Pd2In2Bi in P4/mbm; r²SCAN; ΔE_hull 124 meV/atom; cohesive energy of the solid 3.39 eV atom⁻¹; N(EF) 0.34 per eV per atom; Sommerfeld constant without mass enhancement 4.00 mJ/(mol K²); calculated density 10.62 g/cm³; formation energy E_f calculated with spin–orbit coupling (SOC) -0.318 eV atom⁻¹
RhNi5Co2 in Pbam; r²SCAN; ΔE_hull 12 meV/atom; cohesive energy of the solid 4.77 eV atom⁻¹; N(EF) 0.77 per eV per atom; Sommerfeld constant without mass enhancement 14.48 mJ/(mol K²); calculated density 9.59 g/cm³
PdPt2In2 in C2/c; r²SCAN; ΔE_hull 96 meV/atom; cohesive energy of the solid 4.54 eV atom⁻¹; N(EF) 0.33 per eV per atom; Sommerfeld constant without mass enhancement 3.90 mJ/(mol K²); calculated density 14.05 g/cm³; formation energy E_f calculated with spin–orbit coupling (SOC) -0.463 eV atom⁻¹
B20 CoSi in P213; PBEsol+DMFT; Sommerfeld coefficient 0.992 mJ/(mol K²) [observed: Sommerfeld coefficient = 1.1 mJ/(mol K²) (B20)]
amorphous Zr47Al29Ta24 oxide; r2SCAN+rVV10 (remark: a learned potential made the glass); phonon entropy at 300 K 2.10 k_B per atom; energy of zero-point motion 75.3 meV/atom
La4Si3 in I-43d; r²SCAN; ΔE_hull 0.0 meV/atom; cohesive energy of the solid 5.01 eV atom⁻¹; N(EF) 0.03 per eV per atom; Sommerfeld constant without mass enhancement 0.49 mJ/(mol K²); calculated density 5.21 g/cm³
Pt5Pd5Y2 in Pmmm; r²SCAN; ΔE_hull 40 meV/atom; cohesive energy of the solid 5.42 eV atom⁻¹; N(EF) 0.77 per eV per atom; Sommerfeld constant without mass enhancement 21.8 mJ/(mol K²); calculated density 13.07 g/cm³; formation energy E_f calculated with spin–orbit coupling (SOC) -0.648 eV atom⁻¹
Bi4AgS7 in Cm; r2SCAN+rVV10; ΔE_hull 46 meV/atom; cohesive energy of the solid 3.26 eV atom⁻¹; N(EF) 0.36 per eV per atom; Sommerfeld constant without mass enhancement 10.1 mJ/(mol K²); calculated density 6.61 g/cm³; formation energy E_f calculated with spin–orbit coupling (SOC) -0.246 eV atom⁻¹
SnAu6La2 in P-3m1; r²SCAN; ΔE_hull 33 meV/atom; cohesive energy of the solid 4.21 eV atom⁻¹; N(EF) 0.41 per eV per atom; Sommerfeld constant without mass enhancement 8.73 mJ/(mol K²); calculated density 12.85 g/cm³; formation energy E_f calculated with spin–orbit coupling (SOC) -0.695 eV atom⁻¹
Na2Zn(SO4)2·4H2O in P21/c; r²SCAN; CV,m at 50 K 68 J/(mol K); CV,m at 100 K 162 J/(mol K); CV,m at 200 K 275 J/(mol K); CV,m at 298 K 350 J/(mol K); CV,m at 600 K 468 J/(mol K); CV,m at 1000 K 530 J/(mol K)
In12AgCa4 in Im-3m; r²SCAN; ΔE_hull 48 meV/atom; cohesive energy of the solid 2.73 eV atom⁻¹; N(EF) 0.44 per eV per atom; Sommerfeld constant without mass enhancement 17.5 mJ/(mol K²); calculated density 6.25 g/cm³
Sc4Ni3Mg in Im-3m; r²SCAN; average linear thermal expansion coefficient at 300 K 14.94 ppm/°C; Gruneisen gamma at 300 K 1.800; Cp(300 K) 194.96 J/(mol K); S_298.15 271.04 J/(mol K)
IrGe4 in P3_121; r²SCAN; ΔE_hull 38 meV/atom; cohesive energy of the solid 4.65 eV atom⁻¹; N(EF) 0.23 per eV per atom; Sommerfeld constant without mass enhancement 2.70 mJ/(mol K²); calculated density 9.16 g/cm³; formation energy E_f calculated with spin–orbit coupling (SOC) -0.114 eV atom⁻¹
amorphous Si-Ca-B-O-N (cation ratio Si:Ca:B = 68:26:6, N/(N+O) = 0.45); r2SCAN+rVV10 (remark: a learned potential made the glass); phonon entropy at 300 K 1.68 k_B per atom; energy of zero-point motion 99.0 meV/atom
chromium nitride (CrN) in Cmcm; r²SCAN; CV,m at 50 K 1.4 J/(mol K); CV,m at 100 K 9.0 J/(mol K); CV,m at 200 K 25.4 J/(mol K); CV,m at 298 K 35.2 J/(mol K); CV,m at 600 K 45.4 J/(mol K); CV,m at 1000 K 48.2 J/(mol K) [observed: CrN (Fm-3m): heat capacity = 52.4 J/(mol K)]
Fe3Ge in Pm-3m; PBEsol+DMFT; Sommerfeld coefficient 138.04 mJ/(mol K²)